Calculated properties

HSE06 predicts that B2 RhGa (space group Pm-3m, No. 221) has a volume of the unit cell of 26.96 Å³ and a number of formula units Z of 1. r²SCAN gives orthorhombic SrTe2O6 (space group Ima2, No. 46) a conventional cell volume (Z = 4) of 626.8 Å³ and a volume per atom of 17.41 Å³. LDA gives rhombohedral HfTeH2 (space group R3m, No. 160) a unit cell volume (hexagonal axes) of 155.6 Å³ and a number of atoms in the cell of 12. PBEsol predicts that cubic Li3Ga (space group Fm-3m, No. 225) (remark: doubtful) has a conventional cell volume of 248.2 Å³ and a number of formula units Z of 4. PET-OMAD-S (machine-learned potential) predicts that V2AlC MAX phase (space group P63/mmc, No. 194) has a volume of the conventional unit cell (8 atoms) of 93.36 Å³. EAM (force field) predicts that monoclinic PtAl5 (space group C2/m, No. 12) has a unit cell volume (Z = 2) of 187.7 Å³. r²SCAN predicts that tetragonal Al2NP (space group P-4m2, No. 115) has a conventional cell volume of 117.6 Å³, a number of atoms in the cell of 8 and a volume per atom of 14.70 Å³. HSE06 predicts that monoclinic In2AsSb (space group C2/m, No. 12) has a volume of the unit cell of 203.2 Å³ and a number of atoms in the cell of 8. PBEsol gives chalcopyrite CdSiAs2 (space group I-42d, No. 122) a unit cell volume of 379.2 Å³ and a number of atoms in the cell of 16. PBEsol gives monoclinic TaNbN2 (space group Cm, No. 8) a cell volume (16 atoms) of 205.3 Å³. r²SCAN gives tetragonal MnHgSn (space group P4/nmm, No. 129) a conventional cell volume of 130.7 Å³, a number of formula units Z of 2 and a volume per atom of 21.78 Å³. MS2 predicts that Au3NbSeTe3 (space group R3m) has a cell volume V (hexagonal axes) of 697.1 Å³, a number of atoms in the cell of 24 and a volume per atom of 29.05 Å³. r²SCAN predicts that cubic Mn2TiGa (space group Fm-3m, No. 225) has a volume of the unit cell of 227.8 Å³, a number of formula units Z of 4 and a volume per atom of 14.24 Å³. HSE06 predicts that triclinic La4LuSc3O12 (space group P-1, No. 2) has a unit cell volume (Z = 1) of 272.3 Å³. PBE gives CaRhBeSi2 (space group P4/nmm) a cell volume V of 162.2 Å³ and a number of formula units Z of 2. MACE-MPA-0 (machine-learned potential) gives trigonal InAlW2O8 (space group P-3m1, No. 164) a unit cell volume of 209.6 Å³ and a number of formula units Z of 1. MACE-MPA-0 (machine-learned potential) predicts that cubic NpO2 (space group Fm-3m, No. 225) has a cell volume of 156.5 Å³ and a number of atoms in the cell of 12. HSE06 predicts that YScAg2 (space group Fm-3m) has a volume of the conventional unit cell (16 atoms) of 356.5 Å³ and a volume per atom of 22.28 Å³. PBEsol gives trigonal Ge3Sn (space group P3m1, No. 156) a unit cell volume of 102.7 Å³, a number of atoms in the cell of 4 and a volume per atom of 25.67 Å³. r²SCAN predicts that cubic TiNiCuZn (space group F-43m, No. 216) has a conventional cell volume (Z = 4) of 202.8 Å³. PBEsol predicts that tetragonal AlPtNi12Cu2 (space group I4/mmm, No. 139) has a unit-cell volume of 349.5 Å³ and a number of atoms in the cell of 32. r²SCAN gives Mg3BN3 (space group P4/mmm) a cell volume of 74.29 Å³ and a number of atoms in the cell of 7. r²SCAN gives triclinic RbBr3 (space group P-1, No. 2) a unit cell volume (8 atoms) of 339.2 Å³. optB88-vdW gives trigonal SnPtS4 (space group P-3m1, No. 164) a cell volume V of 127.4 Å³ and a number of formula units Z of 1.